Zr4SiAs (space group P4/mcc) by r2SCAN -> interband ε2 (0.5 eV) 51, interband ε2 (0.75 eV) 37, interband ε2 (1 eV) 33, interband ε2 (1.25 eV) 31, interband ε2 (1.5 eV) 24, interband ε2 (2 eV) 21
SrMg2BiSb (space group P3m1), n-type carriers by r²SCAN + SOC (remark: The undoped crystal's own electrons and holes change the coefficient by 10 μV/K or more up to 10¹⁸ per cm³ at 900 K, and the second set's often at heavier doping and lower temperature too. Those values hang on the gap, and on giving electrons and holes the same relaxation time. r2SCAN usually makes a gap too narrow. HSE06 gives these bands a gap of 0.86 eV) -> Seebeck coefficient at 600 K (doping 1e+18 per cm³) -608 μV/K, Seebeck coefficient at 600 K (doping 1e+19 per cm³) -412 μV/K, Seebeck coefficient at 600 K (doping 1e+20 per cm³) -220 μV/K, Seebeck coefficient at 600 K (doping 1e+21 per cm³) -68 μV/K